formula, space group, functional, nearest neighbours (Mo–Si) [Å], nearest neighbours (Zr–Si) [Å]
MoSiZr, I4/mmm, r2SCAN, 2.67, 2.75